DFT results

Cs3 Pu2 Se6 Zr1 [C2/m]; r2SCAN+rVV10; Cs 5p electron count per atom (filled states): 5.9; occupied Cs 5p band centre relative to EF: -10.25 eV; Pu 6d electron count per atom (filled states): 1.9; Pu 5f electron count per atom (filled states): 5.5; occupied Pu 5f band centre relative to EF: -0.99 eV; Zr 4d electron count per atom (filled states): 2.6
Pt2 Sr2 Zn15 [R-3m]; r²SCAN; Pt 5d electron count per atom (filled states): 9.4; occupied Pt 5d band centre relative to EF: -3.19 eV; Zn 3d electron count per atom (filled states): 10; occupied Zn 3d band centre relative to EF: -7.65 eV
C4H12BrP [P63mc]; r2SCAN+rVV10; C 2p electron count per atom (filled states): 3.6; H 1s electron count per atom (filled states): 0.6; mean energy of the filled hydrogen 1s states measured from the valence band edge: -5.00 eV; P 3p electron count per atom (filled states): 2.5; Br 4p electron count per atom (filled states): 5.8; mean energy of the filled bromine 4p states measured from the valence band edge: -0.12 eV
Cl6 Co1 Mn1 Rb1 [P1]; r2SCAN+U+rVV10; Rb 4p electron count per atom (filled states): 6.0; mean energy of the filled rubidium 4p states measured from the valence band edge: -9.09 eV; Co 3d electron count per atom (filled states): 7.2; mean energy of the filled cobalt 3d states measured from the valence band edge: -2.99 eV; Mn 3d electron count per atom (filled states): 5.0; mean energy of the filled manganese 3d states measured from the valence band edge: -3.76 eV
Fr2Tl3Br5 [C2/m]; r2SCAN+rVV10; Tl 6s electron count per atom (filled states): 1.9; mean energy of the filled thallium 6s states measured from the valence band edge: -3.63 eV; Tl 6p electron count per atom (filled states): 0.8; Br 4p electron count per atom (filled states): 5.5; mean energy of the filled bromine 4p states measured from the valence band edge: -1.46 eV
Na6O(SO4)2 [Fm-3m]; r²SCAN; S 3p electron count per atom (filled states): 1.2; mean energy of the filled sulfur 3p states measured from the valence band edge: -7.77 eV; O 2p electron count per atom (filled states): 5.0; mean energy of the filled oxygen 2p states measured from the valence band edge: -4.04 eV
Al1 Ga2 Pd6 [P42/mnm]; r²SCAN; Al 3p electron count per atom (filled states): 1.9; occupied Al 3p band centre relative to EF: -4.88 eV
Al2 Hg3 Se6 [R3]; r2SCAN+rVV10; Hg 5d electron count per atom (filled states): 10; mean energy of the filled mercury 5d states measured from the valence band edge: -6.55 eV; Al 3p electron count per atom (filled states): 1.6; Se 4p electron count per atom (filled states): 4.8; mean energy of the filled selenium 4p states measured from the valence band edge: -2.56 eV
Zr3Ru4In [R-3m]; r²SCAN; Zr 4d electron count per atom (filled states): 2.9; occupied Zr 4d band centre relative to EF: -2.48 eV; Ru 4d electron count per atom (filled states): 7.4; occupied Ru 4d band centre relative to EF: -2.12 eV; In 5s electron count per atom (filled states): 1.1; occupied In 5s band centre relative to EF: -6.39 eV
Ge5 La5 Pt2 [C2/m]; r²SCAN; La 5d electron count per atom (filled states): 2.0; occupied La 5d band centre relative to EF: -2.34 eV; La 4f electron count per atom (filled states): 0.2; occupied La 4f band centre relative to EF: -1.50 eV; Pt 5d electron count per atom (filled states): 8.9; occupied Pt 5d band centre relative to EF: -3.47 eV
Ca1 Mn1 O1 Se1 [Cmc21]; r²SCAN; Mn 3d electron count per atom (filled states): 5.3; mean energy of the filled manganese 3d states measured from the valence band edge: -2.14 eV; O 2p electron count per atom (filled states): 5.3; mean energy of the filled oxygen 2p states measured from the valence band edge: -3.68 eV; Se 4p electron count per atom (filled states): 5.3; mean energy of the filled selenium 4p states measured from the valence band edge: -2.42 eV
Ni1 Pt1 [R-3m]; r²SCAN; Ni 3d electron count per atom (filled states): 8.7; occupied Ni 3d band centre relative to EF: -2.22 eV; Pt 5d electron count per atom (filled states): 9.0; occupied Pt 5d band centre relative to EF: -3.88 eV
Ti5Fe4Ir [P4/mmm]; r²SCAN; Ti 3d electron count per atom (filled states): 2.9; occupied Ti 3d band centre relative to EF: -2.18 eV; Fe 3d electron count per atom (filled states): 6.9; occupied Fe 3d band centre relative to EF: -2.07 eV; Ir 5d electron count per atom (filled states): 8.0; occupied Ir 5d band centre relative to EF: -3.86 eV
RbNpO2(CO3) [Pmn21]; r2SCAN+U; Rb 4p electron count per atom (filled states): 6.0; mean energy of the filled rubidium 4p states measured from the valence band edge: -10.14 eV; Np 6d electron count per atom (filled states): 1.5; mean energy of the filled neptunium 6d states measured from the valence band edge: -4.29 eV; Np 5f electron count per atom (filled states): 3.9; mean energy of the filled neptunium 5f states measured from the valence band edge: -1.22 eV
Fe1 Mg14 O16 Sr1 [Pmmm]; r2SCAN+U; Fe 3d electron count per atom (filled states): 6.2; mean energy of the filled iron 3d states measured from the valence band edge: -3.19 eV; O 2p electron count per atom (filled states): 5.5; mean energy of the filled oxygen 2p states measured from the valence band edge: -4.03 eV
C7H5FO2 [P21/c]; r2SCAN+rVV10; F 2p electron count per atom (filled states): 5.3; mean energy of the filled fluorine 2p states measured from the valence band edge: -5.46 eV